Crystal & Symmetry & Method & Compression modulus [GPa] \\
\hline
Ca₇Ni₁₂VO₃₂ & P1, No. 1 & r2SCAN+U & 136 \\